First-principles data

Sc₃O (space group P6₃22), (0001) in-plane biaxial strain of +1% by GGA-PBEsol -> density of states within about 0.2 eV of the Fermi level 1.404 states/eV per atom, energy relative to the unstrained cell 1.711 meV/atom, mean in-plane stress, positive in tension 1.860 GPa
ScCu6Ga6 (space group Immm) by r²SCAN -> resistivity times mean free path along worst axis 16.9 ×10⁻¹⁶ Ω m²